DFT results

orthorhombic SnInZr [Cmcm]
functional: SevenNet-0 (machine-learned potential)
volume of the conventional unit cell (12 atoms): 277.6 Å³

cubic cadmium monoxide [Fm3̄m]
functional: RPBE
conventional cell volume (8 atoms): 113.1 Å³

cubic caesium [Im3̄m]
functional: PBE
cell volume (2 atoms): 167.9 Å³

hexagonal Y₅Si₃H [P6₃/mcm]
functional: r²SCAN
unit cell volume (18 atoms): 389.2 Å³

rhombohedral MoVInO₇ [R3̄]
functional: r²SCAN
unit cell volume (hexagonal axes): 1136 Å³
number of formula units Z: 6

trigonal ZnCu₄S₅ [P3m1]
functional: r²SCAN
unit-cell volume (10 atoms): 174.2 Å³

trigonal strontium boroarsenate [P3₁]
functional: HSE06
volume of the conventional unit cell: 301.2 Å³
number of formula units Z: 3
volume per atom: 12.55 Å³

tetragonal PbGe₂SeTe₂ [I4/mmm]
functional: r²SCAN
unit-cell volume: 333.0 Å³
number of atoms in the cell: 12

FePSe [P21/c]
functional: r²SCAN
volume of the conventional unit cell (12 atoms): 174.5 Å³

trigonal ordered ZrS₀.₅Se₁.₅ [P3̄m1]
functional: LDA
unit cell volume: 276.1 Å³
number of atoms in the cell: 12

monoclinic PdLa₄O₇ [C2/m]
functional: r²SCAN
cell volume: 371.3 Å³
number of formula units Z: 2
volume per atom: 15.47 Å³

Sc3Zr2TiCo6 [Cmmm]
functional: r²SCAN
remark: doubtful
conventional cell volume: 373.0 Å³
number of formula units Z: 2
volume per atom: 15.54 Å³